First-principles data

GGA-PBE run on Li15Ga4 in P-1 finished: E_f = -0.20 eV per atom